Computed values

tetragonal Na$_{6}$PbO$_{5}$ in #107 / r²SCAN / electron effective mass for density of states calculations: 0.37 mₑ / CB effective density of states at 300 K: 5.8e+18 cm⁻³ / energy separation to the next conduction band: 3.56 eV / effective mass of a hole (m*$_{h}$): 4.0 mₑ / hole DOS mass m$_{dh}$: 4.7 mₑ / VB effective density of states at 300 K: 2.6e+20 cm⁻³
hexagonal Zr$_{2}$Zn$_{2}$GaAl in #187 / r²SCAN / 11 component of the elastic stiffness tensor in Voigt notation: 236 GPa / 12 component of the elastic stiffness tensor in Voigt notation: 56.3 GPa / 13 component of the elastic stiffness tensor in Voigt notation: 78.1 GPa / 33 component of the elastic stiffness tensor in Voigt notation: 175 GPa / 44 component of the elastic stiffness tensor in Voigt notation: 104 GPa